Computed values

Task: estimate the r2SCAN+rVV10 shifted to the HSE06 gap result for monoclinic KNbPSe5 (C2/m).
Answer: calculated absorption onset energy minus bandgap 0.19 eV, optical absorption edge at 10 μm⁻¹ (direct transitions only) 2.40 eV, coefficient of direct absorption for 589 nm light 1.0 per μm and photovoltaic efficiency limit of a 0.5 μm film from direct optical transitions 26.9 %

Q: What does r²SCAN give for orthorhombic Sc2PtSb (Amm2)?
A: The stiffness coefficient c11 is 167 GPa, the stiffness coefficient c12 is 82.8 GPa, the stiffness coefficient c13 is 88.2 GPa, the stiffness coefficient c22 is 142 GPa, the stiffness coefficient c23 is 53.9 GPa and the stiffness coefficient c33 is 167 GPa.

Task: estimate the r²SCAN result for cubic V6RhCu (Pm-3).
Answer: absorptive part of the interband relative permittivity at 0.5 eV 112, absorptive part of the interband relative permittivity at 0.75 eV 75, absorptive part of the interband relative permittivity at 1 eV 73, absorptive part of the interband relative permittivity at 1.25 eV 62, absorptive part of the interband relative permittivity at 1.5 eV 50 and absorptive part of the interband relative permittivity at 2 eV 35

Q: What does HSEsol+SOC give for orthorhombic Nb6Mg3Ag (Amm2)?
A: The calculated electronic band gap is 0.00 eV.

Q: What does MACE-MPA-0 (machine-learned potential) give for trigonal MgYPt2Al2 (P-3m1)?
A: The lowest q = 0 optical phonon frequency ν_opt (minus sign if imaginary) is 64.21 1/cm.

Task: estimate the LDA result for orthorhombic Pt3Al5 (Cmmm) (constrained to the Pt3Cu5 lattice).
Answer: electronic DOS in a window of about ±0.2 eV centered on the Fermi energy 0.226 states/eV per atom

Q: What does r²SCAN give for cubic La3Al5S12 (Ia-3d)?
A: The energy separation between the two highest valence bands is 0.00 eV.

Task: estimate the r2SCAN+U result for AgV4O10 (P1).
Answer: stiffness coefficient c24 14.2 GPa, stiffness coefficient c25 2.8 GPa, stiffness coefficient c26 23.5 GPa, stiffness coefficient c34 6.4 GPa, stiffness coefficient c35 8.1 GPa and stiffness coefficient c36 2.4 GPa

Task: estimate the r²SCAN result for a (11-20) slab of trigonal Sc3HfC2Sb2 (P3m1) (8.4 Å thick).
Answer: work function Φ 3.68 eV

Q: What does r2SCAN+rVV10 give for triclinic Hg2SnBr6 (P-1)?
A: The average volume per atom is 32.4 Å³/atom.

Q: What does r²SCAN give for cubic V2RuGa (F-43m)?
A: The magnetization is 0.58 T and the spin polarisation at the Fermi level is -27 %.

Task: estimate the r²SCAN result for trigonal ScRhSb2 (P-3m1).
Answer: antimony electric field gradient (V_zz) 6.97 ×10²¹ V/m², electric field gradient asymmetry η at the antimony nucleus 0.00, magnitude of e²qQ/h at the Sb site 91.5 MHz and highest Sb NQR frequency 27.5 MHz